tetragonal ZrVSn (P4/nmm) by HSE12s => cell volume 115.6 Å³, number of atoms in the cell 6, volume per atom 19.26 Å³
rhombohedral RbTl(SO4)2 (R32) by r2SCAN+rVV10 => cell volume (hexagonal axes, 36 atoms) 515.9 Å³
AuCd-type NbPt by GGA-PBEsol => cell volume (Z = 2) 63.64 Å³
monoclinic SrCa3Zr4O12 (Pm) by GGA-PBEsol => cell volume 260.1 Å³, number of atoms in the cell 20
cubic TaCo2In (Fm-3m) by r²SCAN => cell volume 229.6 Å³, number of formula units Z 4, volume per atom 14.35 Å³
Zr2NbCo6Sn3 (Immm) by r²SCAN => cell volume (24 atoms) 362.5 Å³
trigonal Ta2Nb2CN3 (P3m1) by GGA-PBE => cell volume (Z = 1) 86.67 Å³
Mg14HfNb (Amm2) by r²SCAN => cell volume 699.8 Å³, number of formula units Z 2